Calculated properties

r²SCAN predicts that La2CoPt (space group Amm2) has a states at Fermi level with spin-orbit coupling of 0.59 per eV per atom and a cohesive energy with spin-orbit coupling of 4.91 eV/atom.
r2SCAN with hybrid band edges gives InAs covered by La0.8Y0.2O1.09N0.27 (remark: a learned potential made the glass; this method failed its lab check) an electron barrier of 2.286 eV and a hole barrier of 0.764 eV.
r²SCAN predicts that Ca4Hg3Cd (space group R-3m) has a theoretical band gap of 0.00 eV.
r²SCAN predicts that La3Ir4Zn7 (space group C2/m) has a width of hyperbolic range of 0.00 eV and a mean interband ε2 from 800 to 2500 nm of 45.
GFN1-xTB (tight binding) gives Sn2GeSi (space group C2) (ε_[100] = -1.2%, uniaxial) a lowest optical phonon at the zone centre (negative if imaginary) of 19.28 cm⁻¹.
r²SCAN predicts that MnAl5 (space group P6322) has a Curie Weiss temperature of -852 K.
r²SCAN predicts that MgCoSi (space group Pnma) has a theoretical band gap of 0.00 eV.
HSE predicts that KMo2O2Cl7 (space group C2/c) has a theoretical band gap of 2.63 eV.